With GGA-PBEsol, we obtain for Ag2CdSiSe3Te in Cm a conventional cell volume of 419.5 Å³ and a number of formula units Z of 2.